four-coordinate F adjacent to Sr in HfO₂ (Δμ(O) = −1.6 eV) | hybrid DFT (HSE06) | optical depth of the first electron 0.000 eV
threefold vacancy beside Ge in ZrO2 at Δμ(O) = −3.75 eV | VASP (PBEsol, Makov-Payne) | optical depth of the first electron 2.75 eV | binding energy 0.510 eV